Simulation summary

r²SCAN+rVV10 run on Al(100)/ZrSiO₄(110) interface finished: d_min (film–substrate) = 1.82 Å, interfacial dipole = 0.280 eV
rMS-RPBEl run on YbAl2Ge2, (0001) film, about 14 Å thick, with In for the outermost Al (remark: doubtful) finished: near-Fermi-level density of states (DOS, window half-width ≈ 0.2 eV) = 0.232 states/eV per atom